HSE06+SOC predicts that free carriers (electrons) in silver cadmium gallium sulfide AgCd₂GaS₄ (I-42m, no. 121) has a maximum PF/τ at 300 K of 1.7 ×10¹⁰ W/(m K² s), a maximum PF/τ at 600 K of 4.7 ×10¹⁰ W/(m K² s) and a maximum PF/τ at 900 K of 8.5 ×10¹⁰ W/(m K² s).
r2SCAN+U shifted to the HSE06 gap predicts that the sodium cobalt oxide Na₅Co₂O₅ (C2/c, no. 15) has a c-axis refractive index at 589 nm of 1.79, a refractive index n_b at 589 nm of 1.87 and an index of refraction for 589 nm light polarized perpendicular to the bc-plane of 1.95.